cubic C1 Ta3 Zr3 in No. 227
functional: r²SCAN
unit-cell volume (112 atoms): 2053 Å³
volume per atom: 18.33 Å³

Hf3TiSe8 in R-3m
functional: r2SCAN+D3(BJ)
unit cell volume (hexagonal axes): 897.8 Å³
number of formula units Z: 3
volume per atom: 24.94 Å³

Zn4SeSTe2 in I-4
functional: PET-MAD-S 1.6+D3(BJ) (machine-learned potential)
unit cell volume: 385.9 Å³
number of atoms in the cell: 16

tetragonal F6 K1 Na1 Ti1 in No. 129
functional: r²SCAN
unit-cell volume (18 atoms): 284.0 Å³